{"formula": "Zr-Ti-Sn compound ZrTi5Sn3", "sg": "No. 193", "xc": "r2SCAN meta-GGA", "net moment [μB/atom]": 0.00}
{"formula": "lanthanum nickel oxide (La3NiO)", "sg": "No. 62", "xc": "r2SCAN meta-GGA", "net moment [μB/atom]": 0.00}
{"formula": "Na2Sc2PaSe6", "sg": "C2/m", "xc": "r2SCAN+rVV10", "net moment [μB/atom]": 0.09}
{"formula": "ruthenium dioxide", "sg": "No. 60", "xc": "r2SCAN meta-GGA", "net moment [μB/atom]": 0.00}
{"formula": "TaCo2Ni", "sg": "P4/mmm", "xc": "r2SCAN meta-GGA", "net moment [μB/atom]": 0.22}
{"formula": "barium gadolinium niobate double perovskite", "sg": "No. 87", "xc": "r2SCAN meta-GGA", "net moment [μB/atom]": 0.70}
{"formula": "F6 Ge1 Mn1 Tl2", "sg": "No. 225", "xc": "r2SCAN+U", "net moment [μB/atom]": 0.00}
{"formula": "ZnCN2", "sg": "I-4m2", "xc": "r2SCAN+rVV10", "net moment [μB/atom]": 0.00}
{"formula": "Nb2ReS4Se2", "sg": "P3m1", "xc": "v2-sregTM", "remark": "doubtful", "net moment [μB/atom]": 0.08}
{"formula": "B1 C1 Tc8", "sg": "No. 187", "xc": "DFT (PBEsol)", "net moment [μB/atom]": 0.00}
{"formula": "La-Rh-Sn compound La6RhSn2", "sg": "No. 189", "xc": "r2SCAN meta-GGA", "net moment [μB/atom]": 0.00}
{"formula": "Rh-Pt-Cu compound RhPt3Cu", "sg": "No. 11", "xc": "r2SCAN meta-GGA", "net moment [μB/atom]": 0.28}
{"formula": "yttrium nickel rhodium phosphide (Y2NiRh4P3)", "sg": "No. 115", "xc": "r2SCAN meta-GGA", "net moment [μB/atom]": 0.06}
{"formula": "erbium yttrium copper germanide (ErY3Cu4Ge4)", "sg": "No. 156", "xc": "r2SCAN+rVV10", "remark": "4f moments left out", "net moment [μB/atom]": 0.00}
{"formula": "C1 In2 N1 Ti4", "sg": "No. 164", "xc": "DFT (PBEsol)", "net moment [μB/atom]": 0.00}
{"formula": "N1 S1 Y3", "sg": "No. 12", "xc": "DFT (PBEsol)", "net moment [μB/atom]": 0.00}
{"formula": "zinc tin selenide (Zn3SnSe5)", "sg": "No. 113", "xc": "r2SCAN+rVV10", "net moment [μB/atom]": 0.00}
{"formula": "MgTi2Ta2N6", "sg": "C2/m", "xc": "r2SCAN meta-GGA", "net moment [μB/atom]": 0.00}
{"formula": "V-Fe-Co-Ga compound VFeCoGa", "sg": "No. 93", "xc": "v2-sregTM", "net moment [μB/atom]": 0.25}
{"formula": "Ca3Fe2O5", "sg": "Immm", "xc": "r2SCAN meta-GGA", "remark": "doubtful: two programs disagree under PBEsol", "net moment [μB/atom]": 0.70}
{"formula": "zirconium tritelluride", "sg": "No. 11", "xc": "r2SCAN+D4", "net moment [μB/atom]": 0.00}
{"formula": "CeHBr2", "sg": "P63/mmc", "xc": "r2SCAN+rVV10", "net moment [μB/atom]": 0.00}
{"formula": "Sr3Ca4O5(O2)2", "sg": "I4/mmm", "xc": "r2SCAN meta-GGA", "net moment [μB/atom]": 0.00}
{"formula": "sodium cerium nitride (NaCe4N5)", "sg": "No. 12", "xc": "r2SCAN meta-GGA", "net moment [μB/atom]": 0.19}
{"formula": "magnesium cobalt oxide (Mg6CoO8)", "sg": "No. 225", "xc": "r2SCAN+U", "net moment [μB/atom]": 0.00}
{"formula": "sodium chromium vanadium oxide (Na4Cr3VO8)", "sg": "No. 166", "xc": "r2SCAN+U", "net moment [μB/atom]": 0.00}
{"formula": "Ce1 Cs1 S4 Si1", "sg": "No. 62", "xc": "r2SCAN+rVV10", "net moment [μB/atom]": 0.14}
{"formula": "Ag1 Ce1 O12 P4", "sg": "No. 14", "xc": "r2SCAN+U", "net moment [μB/atom]": 0.06}
{"formula": "MnB4", "sg": "Immm", "case": "spins parallel", "xc": "WC", "net moment [μB/atom]": 0.11}
{"formula": "strontium chromium fluoride (SrCrF4)", "sg": "No. 140", "xc": "r2SCAN+U", "net moment [μB/atom]": 0.67}
{"formula": "C1 Cr1 N1 Ti3", "sg": "No. 38", "case": "ferromagnetic alignment", "xc": "WC", "net moment [μB/atom]": 0.05}
{"formula": "Cs3NpO4(OH)2·3H2O", "sg": "No. 15", "xc": "r2SCAN meta-GGA", "net moment [μB/atom]": 0.00}